Cr1 O12 Y6 in R-3 was studied in DFT (r2SCAN), where its theoretical direct gap Eg^dir equals 1.02 eV. HgSe2·2NH3 in P-1 was studied in r2SCAN+rVV10, where its nitrogen electric field gradient (Vzz) equals -7.21 ×10²¹ V/m², its EFG asymmetry parameter η at the N site equals 0.09, its N NQCC (absolute value) equals 3.56 MHz, its highest zero-field quadrupole resonance frequency of the N nuclei equals 2.76 MHz, its selenium electric field gradient (Vzz) equals -51.3 ×10²¹ V/m² and its EFG asymmetry parameter η at the Se site equals 0.93. Cu1 Ir1 La2 in P4/mmm was studied in DFT (r2SCAN), where its density of states at the Fermi level equals 0.70 per eV per atom. Within r2SCAN+U and HSE06, Co1 F5 Ga1 in C2/c is found to have an ion-clamped dielectric constant of 2.23, an ionic contribution to the dielectric constant of 9.11, a refractive index (RI) of 1.49, a birefringence of 0.017, a sub-bandgap reflectance of 0.039 and an optical polarizability of 5.86 Å³ per formula unit. Al0.6875Ga0.3125N/Al0.4375Ga0.5625N on AlN(0001) was studied in HSE06 + spin-orbit coupling (remark: this method failed a lab check: barrier for holes), where its valence band step from Al0.4375Ga0.5625N to Al0.6875Ga0.3125N equals -0.190 eV. Within DFT (r2SCAN), Ca1 Ga3 Pd4 Sr2 in P-4m2 is found to have a Sr 4d partial density of states at the Fermi level per eV per Sr atom of 0.43, a Ca 3d partial density of states at the Fermi level per eV per Ca atom of 0.36, a Pd 4d partial density of states at the Fermi level per eV per Pd atom of 0.24, a Ga 4s partial density of states at the Fermi level per eV per Ga atom of 0.062 and a Ga 4p partial density of states at the Fermi level per eV per Ga atom of 0.75. K2AgGeBr6 in P21/c was studied in r2SCAN+rVV10, where its ρλ along the worst axis equals 69.8 ×10⁻¹⁶ Ω m². Within r2SCAN+rVV10, Ba3 Mn1 S6 U1 in R-3c is found to have an energy above the ground-state hull of 0.0 meV per atom, a cohesive energy per atom of 5.25 eV per atom, a density ρ of 5.23 g/cm3 and a heat of formation with spin-orbit effects included of -2.107 eV per atom. Rb4MgCdPb2 in C2/m was studied in DFT (r2SCAN), where its mean force-constant self-term for Rb equals 17 N/m, its mean force-constant self-term for Mg equals 47 N/m, its mean force-constant self-term for Cd equals 49 N/m and its mean force-constant self-term for Pb equals 54 N/m. B12 H14 O12 in P2_1/c was studied in r2SCAN+rVV10, where its energy above the ground-state hull equals 251 meV per atom, its cohesive energy per atom equals 4.88 eV per atom and its density ρ equals 2.04 g/cm3. Within DFT (r2SCAN), Ba1 I1 In1 O6 in P312 (at 600 K) is found to have a third- to second-order force ratio F3/F2 in percent at classical thermal displacements of 19, a 100 × τ_4ph⁻¹/τ_total⁻¹ for heat-carrying modes of 15 and a Wigner coherence term as a percentage of total κL of 11. Free holes in Bi2 Se3 in C2/m was studied in HSE06 + spin-orbit coupling, where its thermopower at 300 K for a doping level of 1e+18 cm⁻³ equals 510 μV/K, its thermopower at 300 K for a doping level of 1e+19 cm⁻³ equals 317 μV/K, its thermopower at 300 K for a doping level of 1e+20 cm⁻³ equals 149 μV/K and its thermopower at 300 K for a doping level of 1e+21 cm⁻³ equals 50 μV/K. Within r2SCAN+rVV10, tetragonal BaTe2(112) grown on rhombohedral BaTiO3(11-20) is found to have a work of separation W_sep of 0.972 J/m^2, a minimum interfacial distance of 2.49 Å and an interfacial dipole energy of 0.0327 eV. Within r2SCAN+rVV10, ThPoSe in Pnma is found to have a theoretical direct gap Eg^dir of 0.27 eV and a theoretical Eg (with SOC) of 0.00 eV. Within DFT (r2SCAN), Hf4C2AsTe in P-6m2 is found to have a L* (CIELAB colour) of 74, an a* value of 0.00, a colour coordinate b* of 14 and a C* (CIELAB color) of 14. Ba1 Ca1 Li2 P2 in P-3m1 was studied in DFT (r2SCAN), where its mean force-constant self-term for Li equals 50 N/m, its mean force-constant self-term for Ba equals 62 N/m, its mean force-constant self-term for Ca equals 79 N/m and its mean force-constant self-term for P equals 80 N/m. The (11-20) face of C2 Ge1 Si5 in P3m1 (6.7 Å film) was studied in HSEsol (remark: doubtful: this k-mesh is coarse for a metal), where its surface EA equals 4.45 eV. Within DFT (r2SCAN), Se2 Zr1 in P2_1/m (at 300 K) is found to have a third- to second-order force ratio F3/F2 in percent at classical thermal displacements of 16, a 100 × τ_4ph⁻¹/τ_total⁻¹ for heat-carrying modes of 5 and a Wigner coherence term as a percentage of total κL of 2. CaVF5 in P21/c was studied in r2SCAN+U, where its energy above the ground-state hull equals 0.0 meV per atom and its density ρ equals 3.12 g/cm3. Within mBEEF, SrRhAl4Si2 in P4/mmm is found to have an enthalpy of formation of -0.58 eV per atom. Within SevenNet-0 (machine-learned potential), the (100) face of stannite Cu2HgSiTe4 in I-42m (9.1 Å film) is found to have a γ_surf of 0.34 J/m^2. B2 Rh5 Sc3 in P4/mbm was studied in DFT (r2SCAN), where its enthalpy of formation equals -0.94 eV per atom. Within DFT (r2SCAN), Ba2 Pt4 Zn5 in Fmmm is found to have a barium electric field gradient (Vzz) of 15.0 ×10²¹ V/m², an EFG asymmetry parameter η at the Ba site of 0.02, a Ba NQCC (absolute value) of 85.8 MHz and a highest zero-field quadrupole resonance frequency of the Ba nuclei of 42.9 MHz. Al5 Nb1 in Cm was studied in DFT (r2SCAN), where its enthalpy of formation equals -0.17 eV per atom.